We ran DFT (PBEsol) on SnInAg10 (space group C2/m) (-1.5% equibiaxial strain in (001)) and found that its lowest optical phonon at the zone centre (negative if imaginary) is 66.00 cm⁻¹.
We ran HISS on InRh3 (space group Pm-3m) and found that its lowest optical phonon at the zone centre (negative if imaginary) is 145.6 cm⁻¹.
We ran r2SCAN meta-GGA on Al3Ni4Nb2Ge3 (space group I4/mmm) (at p = 5 GPa) and found that its lowest optical phonon at the zone centre (negative if imaginary) is 93.57 cm⁻¹.
When ordered AlAs0.75Sb0.25 (space group P3m1) (lattice parameters set to Ga4As3Sb values) is calculated with DFT (PBEsol), the lowest optical phonon at the zone centre (negative if imaginary) is 43.60 cm⁻¹.
We ran DFT (PBEsol) on SnInRhRu (space group F-43m) and found that its lowest optical phonon at the zone centre (negative if imaginary) is 148.3 cm⁻¹.
We ran DFT-LDA on ordered ZnS0.2Te0.8 (space group I-4) and found that its lowest optical phonon at the zone centre (negative if imaginary) is 67.32 cm⁻¹.
When HfTeH2 (space group R-3m) is calculated with rVV10, the lowest optical phonon at the zone centre (negative if imaginary) is 35.87 cm⁻¹.
We ran PET-MAD-S 1.6 (machine-learned potential) on Ga5Hf (space group Cmmm) and found that its lowest optical phonon at the zone centre (negative if imaginary) is 50.22 cm⁻¹.
When Sc4InAlN6 (space group Amm2) is calculated with PET-OMat-S (machine-learned potential), the lowest optical phonon at the zone centre (negative if imaginary) is -146.7 cm⁻¹.
When In3MgBa (space group I-4m2) (-0.5% equibiaxial strain in (001)) is calculated with HSE06 hybrid DFT, the lowest optical phonon at the zone centre (negative if imaginary) is 50.27 cm⁻¹.
We ran r2SCAN meta-GGA on InLaCN2O2 (space group P3m1) and found that its lowest optical phonon at the zone centre (negative if imaginary) is 85.64 cm⁻¹, its mean electronic relative permittivity is 4.405, its long-wavelength refractive index (mean over directions) is 2.099 and its birefringence (extraordinary less ordinary index) is 0.318.
When Ga2Al3P2Sb3 (space group R3m) is calculated with r2SCAN meta-GGA, the lowest optical phonon at the zone centre (negative if imaginary) is 38.56 cm⁻¹, the mean lattice thermal conductivity at 300 K is 24.26 W/(m K), the lattice thermal conductivity across the c axis at 300 K is 28.20 W/(m K) and the mean lattice thermal conductivity at 300 K with a single isotope of each element is 24.79 W/(m K).
We ran DFT (PBEsol) on ordered Ga0.75Al0.25P0.75Sb0.25 (space group R3m) (lattice parameters set to Ga3AlP3As values) and found that its lowest optical phonon at the zone centre (negative if imaginary) is 37.79 cm⁻¹.
When MgSc2CSn (space group P4/mmm) is calculated with HSE06 hybrid DFT, the lowest optical phonon at the zone centre (negative if imaginary) is 140.4 cm⁻¹.
We ran DFT (PBEsol) on Mn4CoPd (space group P4/mmm) (remark: doubtful: the run may have ended in a false, metastable or unconverged electronic or spin state) and found that its lowest optical phonon at the zone centre (negative if imaginary) is -755.5 cm⁻¹.
We ran PET-OMat-S+D3(BJ) (machine-learned potential) on ordered In0.8Al0.2Sb (space group I-4m2) (applied [110]–[001] shear of +2.25%) and found that its lowest optical phonon at the zone centre (negative if imaginary) is 24.78 cm⁻¹.
When SnAu3 (space group Pmmn) is calculated with MACE-MPA-0 (machine-learned potential), the lowest optical phonon at the zone centre (negative if imaginary) is 16.00 cm⁻¹.
When Mg2SbN3 (space group C2/c) is calculated with SevenNet-l3i5 (machine-learned potential), the lowest optical phonon at the zone centre (negative if imaginary) is 128.6 cm⁻¹.
When WZrS2Te2 (space group P3m1) (at p = 6 GPa) is calculated with rev-vdW-DF2, the lowest optical phonon at the zone centre (negative if imaginary) is 30.55 cm⁻¹.
We ran rev-vdW-DF2 on gamma-InSe and found that its lowest optical phonon at the zone centre (negative if imaginary) is 37.91 cm⁻¹.
We ran r2SCAN+D3(BJ) on HfZrBr8 (space group P2) and found that its lowest optical phonon at the zone centre (negative if imaginary) is 30.62 cm⁻¹.
We ran r2SCAN+D4 on AlLi2BSe4 (space group I-4) and found that its lowest optical phonon at the zone centre (negative if imaginary) is 84.52 cm⁻¹, its mean electronic relative permittivity is 5.128, its long-wavelength refractive index (mean over directions) is 2.265 and its birefringence (extraordinary less ordinary index) is 0.048.
We ran PET-OMat-S (machine-learned potential) on InLa2BaN (space group P4/mmm) and found that its lowest optical phonon at the zone centre (negative if imaginary) is -79.08 cm⁻¹.
We ran vdW-DF2 on Pd2Ti (space group I4/mmm) (uniaxially strained by +3% along [100], zero transverse strain) and found that its lowest optical phonon at the zone centre (negative if imaginary) is 103.0 cm⁻¹.
When Mo2SSe2Te (space group R3m) (+1.2% biaxial strain in the (0001) plane) is calculated with MACE-MPA-0+D3(BJ) (machine-learned potential), the lowest optical phonon at the zone centre (negative if imaginary) is 23.65 cm⁻¹.
We ran DFT (PBEsol) on CuMgCsSe2 (space group Cmme) (remark: doubtful: two programs disagree under PBEsol) and found that its lowest optical phonon at the zone centre (negative if imaginary) is -51.53 cm⁻¹.
When TaZnN2 (space group I4_1/amd) is calculated with HSE06 hybrid DFT, the lowest optical phonon at the zone centre (negative if imaginary) is 97.51 cm⁻¹.
We ran EAM (force field) on Ti3W5 (space group Pm) and found that its lowest optical phonon at the zone centre (negative if imaginary) is 105.4 cm⁻¹.
We ran PET-OMat-S+D3(BJ) (machine-learned potential) on BI3 (space group P63/m) (at 2 GPa) and found that its lowest optical phonon at the zone centre (negative if imaginary) is 33.33 cm⁻¹.
When Cl3F (space group Cmc2_1) (at p = 6 GPa) is calculated with PBEsol+D3, the lowest optical phonon at the zone centre (negative if imaginary) is -32.81 cm⁻¹.
We ran rVV10 on VHfSe2Te2 (space group P-3m1) and found that its lowest optical phonon at the zone centre (negative if imaginary) is 18.05 cm⁻¹.
When AgCu2Al (space group P4mm) is calculated with SevenNet-0 (machine-learned potential) (remark: doubtful: it relaxed to a cell whose proportions differ from the given one's by over 8%), the lowest optical phonon at the zone centre (negative if imaginary) is 105.8 cm⁻¹.